[MACE-MPA-0 (machine-learned potential)] RbSrLaWO₆ (space group No. 216): unit cell volume (40 atoms) = 647.3 Å³
[PBEsol] Hg4Te3S (space group P-43m): unit cell volume = 257.6 Å³, number of atoms in the cell = 8, volume per atom = 32.20 Å³
[r²SCAN] InBP₂ (space group No. 160): unit cell volume (hexagonal axes, 12 atoms) = 219.2 Å³
[LAK] PtRuO₄ (space group No. 109): unit cell volume = 265.7 Å³, number of formula units Z = 4
[r²SCAN] MgRh₂Si (space group No. 225): unit cell volume (16 atoms) = 210.7 Å³
[PBEsol] MnFe₂Pt₄Ni₅ (space group No. 47): unit cell volume = 149.3 Å³, number of formula units Z = 1
[r2SCAN+D4] Magnéli phase V5O9 (space group P-1): unit cell volume (28 atoms) = 277.2 Å³, volume per atom = 9.900 Å³
[PBEsol] NdAlSi₂ (space group No. 164): unit cell volume = 159.7 Å³, number of atoms in the cell = 8
[r²SCAN] Li₂Ti₂CoIrGe₂ (space group No. 115): unit cell volume = 103.7 Å³, number of atoms in the cell = 8
[HISS+SOC] MgZn₃Se₄ (space group No. 160): unit cell volume (hexagonal axes) = 564.6 Å³, number of formula units Z = 3
[PET-OMat-S (machine-learned potential)] CsNaMgPb (space group Ama2): unit cell volume = 674.8 Å³, number of atoms in the cell = 16
[r²SCAN] Na₂Mg₂Zr₈Cd₃N₄ (space group No. 156): unit cell volume = 367.7 Å³, number of atoms in the cell = 19
[r²SCAN] Ba₂Pt₃Ge₅ (space group No. 72): unit cell volume (40 atoms) = 847.2 Å³
[r²SCAN] MoNi₄ (space group No. 87): unit cell volume = 113.0 Å³, number of atoms in the cell = 10
[PET-OMAD-S (machine-learned potential)] AuCuSb (space group Pmm2): unit cell volume (Z = 2) = 108.9 Å³
[PBEsol] Mg₂Sc₂Rh₃ (space group No. 166): unit cell volume (hexagonal axes) = 367.3 Å³, number of formula units Z = 3, volume per atom = 17.49 Å³
[PBE] Zr₂CoP₂ (space group No. 194): unit cell volume = 161.0 Å³, number of atoms in the cell = 10
[PET-OMAD-S (machine-learned potential)] Ba₄Mg₄Ag₄AlGa₃ (space group No. 160): unit cell volume (hexagonal axes) = 1336 Å³, number of formula units Z = 3
[Stillinger-Weber (force field)] Cd3ZnSeTe3 (space group R3m): unit cell volume (hexagonal axes) = 742.4 Å³, number of atoms in the cell = 24
[r²SCAN] Sr₃ZnTc₂O₉ (space group No. 164): unit cell volume = 185.1 Å³, number of atoms in the cell = 15
[r2SCAN+rVV10] Rb₂CuVS₄ (space group No. 70): unit cell volume (64 atoms) = 1657 Å³
[PBE+D3(BJ)] LuAgNF (space group No. 160): unit cell volume (hexagonal axes, 12 atoms) = 179.4 Å³
[SevenNet-0+D3(BJ) (machine-learned potential)] Janus SnSSe (space group No. 156): unit cell volume = 69.71 Å³, number of formula units Z = 1, volume per atom = 23.24 Å³
[MACE-MPA-0 (machine-learned potential)] Sc2Pd3ZnSi4 (space group P-4m2): unit cell volume (10 atoms) = 163.2 Å³
[PBEsol] Heusler ZrCo₂Sn: unit cell volume (Z = 4) = 238.5 Å³, volume per atom = 14.90 Å³
[r²SCAN] Cs₂PtAs₂ (space group No. 63): unit cell volume = 660.0 Å³, number of formula units Z = 4
[PBE+U] RbNa₂MnF₅ (space group No. 127): unit cell volume = 291.6 Å³, number of atoms in the cell = 18, volume per atom = 16.20 Å³
[PET-OMat-S (machine-learned potential)] YCd₂Ga₂ (space group No. 139): unit cell volume (10 atoms) = 224.0 Å³, volume per atom = 22.40 Å³
[HSE06] MnNi₃Ga₂ (space group No. 164) (remark: doubtful): unit cell volume (6 atoms) = 74.34 Å³
[r2SCAN+rVV10] EuCuAs (space group No. 194): unit cell volume = 123.9 Å³, number of formula units Z = 2
[r2SCAN+D3(BJ)] O1-NiO2 (space group P-3m1): unit cell volume = 29.27 Å³, number of atoms in the cell = 3
[r²SCAN] BaYCu2Ge2 (space group P-3m1): unit cell volume = 133.0 Å³, number of atoms in the cell = 6